First-principles data

Task: estimate the PBE result for delafossite ScCuO₂ (space group No. 166).
Answer: me* 0.71 m_e

Task: estimate the r²SCAN result for B4 ZnO.
Answer: me* 0.19 m_e
When it is measured, the electron mass is 0.27 m_e (mean value).

Q: What does PBE give for AlH₃ (space group No. 167) (under an applied pressure of 20 GPa)?
A: The me* is 0.33 m_e.

Q: What does revPBE give for InAl2P2As (space group I-4m2) (remark: doubtful)?
A: The me* is 0.34 m_e.

Q: What does PBEsol give for HfTi₃O₈ (space group No. 6)?
A: The me* is 1.68 m_e.

Q: What does PBE+SOC give for fluorite CdF₂ (space group No. 225) (under an applied pressure of 10 GPa)?
A: The me* is 0.39 m_e.
In the lab, CdF2 (Fm-3m) at ambient pressure shows an electron mass of 0.4 m_e.

Task: estimate the r²SCAN result for Tl₂Si₄O₉ (space group No. 176).
Answer: me* 0.76 m_e

Q: What does r²SCAN give for beta-Ga₂O₃ (space group No. 12)?
A: The me* is 0.27 m_e.
Experimentally, it has an electron mass of 0.284 m_e (β, single crystal, 300 K, isotropic, no detectable anisotropy, n-type, optical Hall effect).